Computed values

When InLiO [P-42m] is calculated with MACE-MPA-0 (machine-learned potential), the cell volume (Z = 4) is 201.3 Å³ and the volume per atom is 16.78 Å³.
We ran PET-OMAD-S (machine-learned potential) on Ta3Nb [Fm-3m] and found that its cell volume (16 atoms) is 282.3 Å³.
We ran DFT-HSE06 on Ge3Si3N8 [C2] and found that its cell volume is 288.8 Å³ and its number of formula units Z is 2.
When CsK2InCl4 [P2/m] is calculated with DFT-PBEsol, the cell volume (Z = 1) is 264.9 Å³.
When Pt2Cu3Ag2 [R3m] is calculated with DFT-PBEsol, the cell volume (hexagonal axes, Z = 3) is 294.0 Å³.
We ran DFT-r2SCAN on Ni3CoMg4Si4 [P-42m] and found that its cell volume (Z = 1) is 178.2 Å³.
When ZnS2 [Pa-3] is calculated with r2SCAN0, the cell volume (Z = 4) is 209.6 Å³ and the volume per atom is 17.47 Å³.
When Sn2Ag3Ni3 [R-3m] is calculated with DFT-r2SCAN, the cell volume (hexagonal axes) is 384.3 Å³ and the number of formula units Z is 3.
We ran DFT-r2SCAN on YNaCs2Cl6 [Fm-3m] and found that its cell volume is 1241 Å³, its number of atoms in the cell is 40 and its volume per atom is 31.02 Å³.
When BiHfCaSrO6 [F-43m] is calculated with PET-OMat-S (machine-learned potential), the cell volume is 612.4 Å³ and the number of formula units Z is 4.
When C4H12Al2B12Cl12 [P21/c] is calculated with HSE06+D3, the cell volume is 1317 Å³ and the number of atoms in the cell is 84.
We ran DFT-PBEsol on TiLiNaTeO6 [R3] and found that its cell volume (hexagonal axes, 30 atoms) is 355.9 Å³.